Calculated properties

* SnTl<sub>2</sub>Te<sub>5</sub> (I4/mcm): r²SCAN, intrinsic part, bands filled at 300 K spin Hall conductivity in r2SCAN with the spin along its own flow 10 ħ/e S/cm, spin Hall conductivity in r2SCAN 29 ħ/e S/cm
* Hf<sub>4</sub>BN<sub>3</sub> (Pm-3m): r²SCAN, intrinsic part, bands filled at 300 K spin Hall conductivity in r2SCAN with the spin along its own flow 0 ħ/e S/cm, spin Hall conductivity in r2SCAN -412 ħ/e S/cm